Simulation summary

PTaO4 in Cmmm, no. 65 was studied in MACE-MPA-0 (machine-learned potential), where its cell volume (12 atoms) equals 123.5 Å³.

MgHf2O5 (magnesium hafnium oxide) in Cmcm, no. 63 was studied in r2SCAN, where its unit cell volume (32 atoms) equals 418.8 Å³.